Computed values

With GFN1-xTB (tight binding), we obtain for rhombohedral GeSi3 (R-3m) a cell volume V (hexagonal axes) of 540.9 Å³ and a number of atoms in the cell of 24.